formula & symmetry & method & L* (CIELAB colour) & a* (CIELAB colour) & b* & CIE 1976 a,b chroma \\
\hline
Ca2YPt4Ga3 & P-4m2 & r2SCAN meta-GGA & 76 & 5 & 1 & 6 \\
Chevrel phase CaMo6S8 & - & r2SCAN meta-GGA & 73 & -3 & 7 & 8 \\
LaCuGa6 & P4/mmm & r2SCAN meta-GGA & 81 & -1 & -2 & 2 \\
CaRhSn3 & I4mm & r2SCAN meta-GGA & 79 & -2 & 0.00 & 2 \\
LaPtGe & P-6m2 & r2SCAN meta-GGA & 71 & 11 & 8 & 14 \\
CaYPd5Ge2 & P4/mmm & r2SCAN meta-GGA & 81 & 4 & 11 & 12 \\
ZnNb6S8 & P-3 & r2SCAN meta-GGA & 72 & -3 & 0.00 & 3 \\